Crystal  Symmetry  Functional  Reflectance (450 nm) [%]  Reflectance (550 nm) [%]  Reflectance (633 nm) [%]  Reflectance (650 nm) [%]
tetragonal zirconium copper arsenide ZrCuAs<sub>2</sub>  P4/nmm, no. 129  DFT (r2SCAN)  47  54  58  58
cubic yttrium lead carbide Y<sub>3</sub>PbC  Pm-3m, no. 221  DFT (r2SCAN)  38  45  46  46
orthorhombic Mg<sub>2</sub>Ir<sub>2</sub>Ga intermetallic  Immm, no. 71  DFT (r2SCAN)  49  55  59  59
tetragonal yttrium scandium indium carbide YSc<sub>2</sub>InC  P4/mmm, no. 123  DFT (r2SCAN)  56  51  44  43
triclinic Mg<sub>5</sub>Rh<sub>4</sub>Ga<sub>2</sub> intermetallic  P-1, no. 2  DFT (r2SCAN)  48  55  56  56
rhombohedral calcium lanthanum platinum antimonide CaLaPt<sub>10</sub>Sb<sub>2</sub>  R-3, no. 148  DFT (r2SCAN)  58  56  59  59
orthorhombic LaAu<sub>2</sub>Zn intermetallic  Cmcm, no. 63  DFT (r2SCAN)  51  62  64  65
SrLaZnGa  F-43m  DFT (r2SCAN)  67  67  63  61